DFT results

SevenNet-l3i5 (machine-learned potential) run on Ga3P2As [Immm, No. 71] finished: conventional cell volume = 213.1 Å³, number of atoms in the cell = 12
MACE-MPA-0+D3(BJ) (machine-learned potential) run on cubic sodium thiophosphate finished: unit-cell volume = 325.2 Å³, number of formula units Z = 2
r²SCAN+rVV10 run on Ba2BiSb2 [P4/mbm] finished: cell volume V (10 atoms) = 363.7 Å³, volume per atom = 36.37 Å³
PBEsol run on Mo3B4 (molybdenum boride) [Immm, No. 71] finished: conventional cell volume (Z = 2) = 132.8 Å³, volume per atom = 9.487 Å³